[DFT (r2SCAN)] EuPdGe3 [I4mm]: elastic stiffness constant C11 = 119 GPa, elastic stiffness constant C12 = 67.9 GPa, elastic stiffness constant C13 = 68.2 GPa, elastic stiffness constant C33 = 126 GPa, elastic stiffness constant C44 = 36.3 GPa, elastic stiffness constant C66 = 33.8 GPa
[r2SCAN+rVV10 and r2SCAN] Ag3VS4 [P-43m, No. 215]: elastic stiffness constant C11 = 52.9 GPa, elastic stiffness constant C12 = 14.2 GPa, elastic stiffness constant C44 = 5.0 GPa
[DFT (r2SCAN)] LaMnN2 [P1, No. 1]: elastic stiffness constant C24 = 5.1 GPa, elastic stiffness constant C25 = 0.5 GPa, elastic stiffness constant C26 = -9.8 GPa, elastic stiffness constant C34 = 1.4 GPa, elastic stiffness constant C35 = 0.6 GPa, elastic stiffness constant C36 = 0.3 GPa
[r2SCAN+rVV10] C12H12AgN3O3S [P-1, No. 2]: elastic stiffness constant C24 = -1.2 GPa, elastic stiffness constant C25 = -1.1 GPa, elastic stiffness constant C26 = -0.8 GPa, elastic stiffness constant C34 = -0.4 GPa, elastic stiffness constant C35 = 4.6 GPa, elastic stiffness constant C36 = 0.4 GPa
[DFT (r2SCAN)] Ba3Al2GeSi [Imm2]: elastic stiffness constant C44 = 22.2 GPa, elastic stiffness constant C55 = 12.5 GPa, elastic stiffness constant C66 = 32.5 GPa
[DFT (r2SCAN)] MoRh2Zn2 [Cmmm] (remark: elastically unstable): elastic stiffness constant C44 = -62.7 GPa, elastic stiffness constant C55 = 73.3 GPa, elastic stiffness constant C66 = 97.8 GPa
[DFT (r2SCAN)] NaO2 (sodium hyperoxide) [Pnnm, No. 58]: elastic stiffness constant C44 = 2.9 GPa, elastic stiffness constant C55 = 21.4 GPa, elastic stiffness constant C66 = 20.0 GPa
[DFT (r2SCAN)] Li3P7 (trilithium heptaphosphide) [P212121, No. 19]: elastic stiffness constant C44 = 12.8 GPa, elastic stiffness constant C55 = 12.3 GPa, elastic stiffness constant C66 = 18.3 GPa